orthorhombic SrIrO4 (102) in Pbcm, O termination above O and O; r²SCAN; moment within spheres of topmost atoms (O) 0.30 μB; moment within spheres of topmost atoms (Ir) 0.38 μB
orthorhombic NaCrF6 (101) in Pnma, F termination above 2 F and Na2Cr; r2SCAN+U; moment within spheres of topmost atoms (Cr) 0.84 μB
hexagonal Mn5Ge3 (10-12) in P6_3/mcm, Ge termination above Mn; r²SCAN; moment within spheres of topmost atoms (Mn) 3.75 μB
MAB phase manganese aluminium boride (110) in Cmmm, Mn termination above B; r²SCAN; moment within spheres of topmost atoms (Mn) 3.23 μB
Cu2IrO5 in C2/c, (100) surface, ending in O over Cu; r²SCAN; moment within spheres of topmost atoms (Cu) 0.41 μB
EuRh2 in Fd-3m, (111) surface, ending in half a plane of Rh over Eu; r²SCAN; moment within spheres of topmost atoms (Rh) 0.50 μB; moment within spheres of topmost atoms (Eu) 6.83 μB
tetragonal Ti2Cu3 (101) in P4/nmm, TiCu termination above TiCu and 2 Cu; r²SCAN; moment within spheres of topmost atoms (Ti) 1.19 μB
tetragonal CeAu4Cd2 (100) in I4/mmm, a half layer of CeCd2 termination above 2 Au; r²SCAN; moment within spheres of topmost atoms (Ce) 1.14 μB
monoclinic CoMn(PO4)2 (010) in P2_1/m, 2 O termination above CoMnP2O4; r2SCAN+U; moment within spheres of topmost atoms (Co) 2.94 μB; moment within spheres of topmost atoms (Mn) 3.26 μB
triclinic BaCoS2 (001) in P-1, BaCoS2 termination above BaCoS2, pattern: 1 of 2 that end so; r²SCAN; moment within spheres of topmost atoms (Co) 2.26 μB
monoclinic Na2Mn(SO4)2 (11-1) in C2/c, Na termination above O, O and SO2; r2SCAN+U; moment within spheres of topmost atoms (Mn) 4.19 μB
orthorhombic CuMgO2 (201) in Cmme, O termination above Cu2Mg2O2; r²SCAN; moment within spheres of topmost atoms (Cu) 0.49 μB